Computed values

DFT (r2SCAN) run on tetragonal BaZnIn6 (P4/mmm) finished: formation energy = -0.3 eV per atom
r²SCAN+rVV10 run on cubic Pb3SnTe4 (Pm-3m), interchange of one Pb atom and one Sn atom, charge: 0 finished: energy to exchange two nearby atoms = -0.02 eV
r²SCAN+rVV10 run on P-4m2 AlInP2(112) [zincblende (110)]/F-43m SiGe(110), lattice match 2 finished: work of separation = 2.47 J/m², shortest distance across = 2.27 Å
DFT (r2SCAN) run on trigonal MgCo2Zn3Si2 (P3m1) finished: density = 6.074 g/cm³, mean distance to the nearest neighbour = 2.417 Å, lattice constant a = 3.899 Å, lattice constant c = 8.192 Å, mean distance from the Co site to its 11 nearest neighbours = 2.551 Å
r²SCAN-L run on tetragonal Ba2Pd (I4/mmm) finished: formation energy = -0.4 eV per atom
hybrid DFT (HSE06) run on β-Ga2O3 (C2/m), Ca on Ga's site next to Fe on Ga's site finished: net spin moment (charge +1) = 3 μB, net spin moment (charge 0) = 4 μB, net spin moment (charge -1) = 5 μB
hybrid DFT (HSE06) run on PtAg2Au2 (P-1) finished: calculated band gap = 0.0 eV
DFT (r2SCAN) run on tetragonal CoSn3 (I4_1/acd) finished: sizes of spin moments (with spin-orbit coupling, Co) = 1.02 μB
DFT (r2SCAN) run on CuPdO2 (Pmna) finished: mean phonon frequency (Cu) = 212 cm-1, mean phonon frequency (Pd) = 201 cm-1, mean phonon frequency (O) = 489 cm-1
DFT (r2SCAN) run on tetragonal Ca2RhPt3Ga4 (P-4m2) finished: interband ε2 (3 eV) = 7.6, interband ε2 (5 eV) = 5.6
DFT (r2SCAN) run on monoclinic La2RhCu2 (C2/m) finished: formation energy = -0.4 eV per atom
DFT (r2SCAN) run on tetragonal Ni8In2P (P4/mmm) finished: elastic constant (C11) = 252 GPa, elastic constant (C12) = 159 GPa, elastic constant (C13) = 140 GPa, elastic constant (C33) = 259 GPa, elastic constant (C44) = 87.2 GPa, elastic constant (C66) = 112 GPa
r²SCAN+rVV10 run on orthorhombic Ba2HgS3 (Pnma) finished: isochoric specific heat at 298 K = 0.250 J/(g K)
DFT (r2SCAN) run on rhombohedral InHf2(PO4)3 (R-3c) finished: mean Bader charge (In) = 0.91 e, mean Bader charge (Hf) = 2.86 e, mean Bader charge (P) = 3.92 e, mean Bader charge (O) = -1.53 e
DFT (r2SCAN) run on orthorhombic Rb4Mg3H10 (Cmce) finished: energy above hull = 0.0 meV/atom, cohesive energy = 2.19 eV/atom, density = 2.49 g/cm³
DFT (LDA) run on L12 PtPd3 (Pm-3m), ε_biax = -3% in the (001) plane finished: density of states within about 0.2 eV of the Fermi level = 1.855 states/eV per atom, mean in-plane stress, positive in tension = -8.204 GPa
hybrid DFT (HSE06) run on Rb2KCeCl6 (P21/c) finished: calculated least direct gap = 4.87 eV
hybrid DFT (HSE06) run on baddeleyite (ZrO2), Ca_Zr–Y_Zr (remark: the host may rearrange around Ca_Zr–Y_Zr(0); the host may rearrange around Ca_Zr(0)) finished: binding energy (positive if they attract) (between neutral defects) = 0.82 eV
r²SCAN+rVV10 run on CsCuO (Cmcm), at 300 K finished: frequency below which heat is carried (50%) = 37 cm-1, frequency below which heat is carried (90%) = 219 cm-1
DFT (r2SCAN) run on cubic BaPtP (P2_13), (100) slab, outermost layer BaPt, subsurface P finished: work function = 2.6 eV
DFT (PBEsol) run on orthorhombic Mg5Y (Cmmm) finished: volume = 24 Å³ per atom
r²SCAN+rVV10 with HSE06 band edges run on P2_1/m PbTi3O7(001) deposited on P6_3/mmc MoS2(0001) finished: valence offset (film less substrate) = -0.63 eV, conduction offset (film less substrate) = 1.21 eV
DFT (r2SCAN) run on orthorhombic YCuSi2 (Cmcm) finished: density = 5.14 g/cm³, energy above competing phases = 39 meV/atom, states at Fermi level = 0.20 per eV per atom
PET-MAD-S 1.6 (machine-learned potential) run on orthorhombic In5GaSb6 (C222) (remark: without LO-TO splitting) finished: highest zone-center phonon frequency = 196 cm⁻¹